Calculated properties

| compound | space group | theory | result |
|---|---|---|---|
| Ca2GaSi | No. 38 | DFT-r2SCAN | unit cell volume (8 atoms) 199.8 Å³; volume per atom 24.97 Å³ |
| AgAlS2 | P3m1 | DFT-r2SCAN | volume of the unit cell (Z = 1) 73.17 Å³ |
| YPb2 | No. 63 | DFT-r2SCAN | conventional cell volume 342.2 Å³; number of formula units Z 4 |
| GeSi3O8 | No. 12 | DFT-r2SCAN | cell volume V 196.0 Å³; number of formula units Z 2 |
| C14 YOs2 | - | vdW-DF-cx | unit cell volume (12 atoms) 211.7 Å³ |
| DyAgSe2 | No. 19 | r2SCANh | volume of the unit cell (Z = 4) 396.2 Å³; volume per atom 24.76 Å³ |
| Nb2CSb MAX phase | - | AM05 | cell volume (8 atoms) 125.1 Å³ |
| Pb2ZrTiO6 | No. 87 | DFT-r2SCAN | conventional cell volume 262.8 Å³; number of atoms in the cell 20 |
| Ba3AsCl3 | No. 221 | DFT (LDA) | unit cell volume (Z = 1) 249.4 Å³ |
| dhcp Cu | - | EAM (force field) | volume of the unit cell (4 atoms) 47.18 Å³; volume per atom 11.79 Å³ |
| SrAuSF | No. 129 | DFT-r2SCAN | unit cell volume 149.6 Å³; number of formula units Z 2; volume per atom 18.70 Å³ |
| Sr3ZnTa2O9 | No. 164 | DFT-r2SCAN | conventional cell volume (15 atoms) 194.1 Å³ |
| V2Ru3Zn | No. 123 | PET-OMAD-S (machine-learned potential) | unit-cell volume (6 atoms) 78.58 Å³; volume per atom 13.10 Å³ |
| Nb2W2C3 | C2/m | DFT-PBEsol | unit cell volume 163.5 Å³; number of atoms in the cell 14 |
| K2NaP | No. 194 | r2SCAN+rVV10 | cell volume 238.1 Å³; number of atoms in the cell 8 |
| CuAl2SbO6 | No. 2 | r2SCAN+rVV10 | unit cell volume 302.4 Å³; number of atoms in the cell 30 |
| Mg2CdF6 | No. 60 | r2SCAN+rVV10 | volume of the conventional unit cell (Z = 4) 418.3 Å³; volume per atom 11.62 Å³ |
| Ge3Sn3S2Se4 | No. 164 | DFT-PBEsol | volume of the unit cell (Z = 1) 274.8 Å³ |
| LuNbO4 | P-4m2 | DFT-PBE | unit cell volume (6 atoms) 69.00 Å³ |
| KAgBr3 | No. 167 | r2SCAN+rVV10 | cell volume (hexagonal axes) 879.6 Å³; number of atoms in the cell 30; volume per atom 29.32 Å³ |
| WO3 | Im-3 | WC | cell volume V 111.0 Å³; number of formula units Z 2 |
| SrAl2O4 | P21/m | SevenNet-l3i5+D3(BJ) (machine-learned potential) | unit cell volume 156.2 Å³; number of atoms in the cell 14; volume per atom 11.16 Å³ |
| CuIn5 | No. 123 | PET-OMat-S (machine-learned potential) | unit cell volume (6 atoms) 144.9 Å³ |
| RbBiO2 | No. 15 | HSE06+D3 | unit cell volume 319.0 Å³; number of atoms in the cell 16; volume per atom 19.94 Å³ |